Calculated properties

r2SCAN gives MgTaF₆ (C2/m) an electron effective mass m_e* along the b direction of 11 m₀, a conduction-band effective mass 8° off the bc-plane normal of 22 m₀ and a m_e* (8° from [001]) of 32 m₀.
r2SCAN+U predicts that Ca2UMoO6 (R3) has a molybdenum electric field gradient (V_zz) of 0.74 ×10²¹ V/m², a η of the EFG at Mo of 0.00, an unsigned quadrupole coupling constant (QCC) of Mo of 0.393 MHz and a highest NQR transition frequency for Mo of 0.118 MHz.
r2SCAN with HSE06 band edges gives B incorporated on the Al sublattice in MgTiIrAl (F4̄3m) (under the most favorable growth conditions for the defect) a ΔE_f(q = 0) with the Fermi energy at the VBM of 3.14 eV, a ΔE_f(q = -1) with the Fermi energy at the VBM of 4.25 eV and a ΔE_f(q = -2) with the Fermi energy at the VBM of 5.53 eV.
r2SCAN+rVV10 gives melt-quenched amorphous Zr₀.₅₇Hf₀.₃₃Nb₀.₁O₂.₀₅ (remark: a learned potential made the glass) a specific heat capacity in the harmonic approximation at 100 K of 0.150 J g⁻¹ K⁻¹, a specific heat capacity in the harmonic approximation at 150 K of 0.231 J g⁻¹ K⁻¹, a specific heat capacity in the harmonic approximation at 200 K of 0.295 J g⁻¹ K⁻¹, a specific heat capacity in the harmonic approximation at 250 K of 0.342 J g⁻¹ K⁻¹, a specific heat capacity in the harmonic approximation at room temperature of 0.376 J g⁻¹ K⁻¹ and a specific heat capacity in the harmonic approximation at 400 K of 0.420 J g⁻¹ K⁻¹.
r2SCAN gives CaGa₂As₂ (R3̄m) a relative change in cell parameter a (%) for a relative volume change of 1% of 0.31 and a linear strain along c (%) per 1% increase in volume of 0.37.
r2SCAN+rVV10 gives C14H14Cl2HgN2O (P-1) an energy above the convex hull of 236 meV/atom, an energy of cohesion of 4.75 eV/atom, a density of 2.26 g/cc and a spin-orbit-corrected formation energy per atom of -0.146 eV/atom.
r2SCAN+rVV10 predicts that P4/mbm YB4(001) on I4/mmm Ca4Sb2O(001) (remark: this method failed a lab check: work of separation) has an ideal work of separation of 2.04 J/m^2.
r2SCAN+rVV10 gives C₁₀H₁₆Cl₄CuN₂ (P1) a heat of formation of -0.27 eV/atom.